We ran r2SCAN on F-terminated diamond(111) covered by TaNi2Ga and found that its interface energy is -3.77 J/m². We ran r2SCAN + spin-orbit coupling on CuVO4 (Imma) (remark: The undoped crystal's own electrons and holes change the coefficient by 10 μV/K or more up to 10¹⁹ per cm³ at 600 K and up to 10²⁰ at 900 K, and the second set's often at heavier doping and lower temperature too. Those values hang on the gap, and on giving electrons and holes the same relaxation time. r2SCAN usually makes a gap too narrow. HSE06 gives these bands a gap of 1.88 eV) and found that its undoped Seebeck coefficient with scattering by density of states (300 K) is 606 μV/K, its undoped Seebeck coefficient with scattering by density of states (600 K) is 282 μV/K and its undoped Seebeck coefficient with scattering by density of states (900 K) is 177 μV/K. We ran r2SCAN on Sc2Pt3AuSi4 (P-4m2) and found that its plasma frequency is 5.03 eV, its rms Fermi velocity is 6.71 ×10⁵ m/s, its resistivity times mean free path is 13.4 ×10⁻¹⁶ Ω m², its lowest plasma frequency is 4.09 eV, its highest plasma frequency is 5.44 eV and its resistivity times mean free path along best axis is 11.5 ×10⁻¹⁶ Ω m². We ran r2SCAN on Ca3Zn2Si4 (C2/m) and found that its states at the Fermi level is 0.23 per eV per atom. We ran HSE06 + spin-orbit coupling on BaAu2SnSeS3 (P1) and found that its undoped Seebeck coefficient (900 K) is 5 μV/K. When BiSbTe2Br2 (Pm) is calculated with HSE06+D3, the density is 5.987 g/cm³, the mean distance to the nearest neighbour is 2.953 Å, the lattice constant a is 6.661 Å, the lattice constant b is 4.230 Å, the lattice constant c is 7.342 Å and the β of the conventional cell is 90.06 °. When ZrCoNiIn (F-43m) is calculated with r2SCAN, the shear modulus is 80.8 GPa, the Young's modulus is 205 GPa, the Poisson ratio is 0.27, the density is 8.60 g/cm³, the hydrostatic bulk modulus is 146 GPa and the universal anisotropy index is 0.36. We ran r2SCAN+rVV10 on Ba6RhP2Br3 (C2/m) and found that its electrons per atom (filled shells, Br 4p) is 5.8 and its band centre from the valence band top (filled shells, Br 4p) is -4.07 eV. When PtSnSe4 (P2/m) is calculated with r2SCAN + spin-orbit coupling (remark: The undoped crystal's own electrons and holes change the coefficient by 10 μV/K or more up to 10¹⁸ per cm³ at 600 K and up to 10¹⁹ at 900 K, and the second set's often at heavier doping and lower temperature too. Those values hang on the gap, and on giving electrons and holes the same relaxation time. r2SCAN usually makes a gap too narrow. HSE06 gives these bands a gap of 0.86 eV), the undoped conductivity over relaxation time (third, 300 K) is 5.1e-05 ×10¹⁸ per Ω m s, the undoped conductivity over relaxation time (third, 600 K) is 0.030 ×10¹⁸ per Ω m s and the undoped conductivity over relaxation time (third, 900 K) is 0.35 ×10¹⁸ per Ω m s. We ran OFR2 on Zr3Hf2AlC2 (P3m1) (remark: doubtful: it includes the strain energy of another functional's geometry) and found that its formation energy is -0.66 eV per atom. When HfCrAl6 (P4/mmm) is calculated with r2SCAN, the net magnetic moment is 0.41 μB per atom. When FeRh2Ir (I-4m2) is calculated with r2SCAN, the states at Fermi level with spin-orbit coupling is 0.72 per eV per atom and the cohesive energy with spin-orbit coupling is 5.48 eV/atom.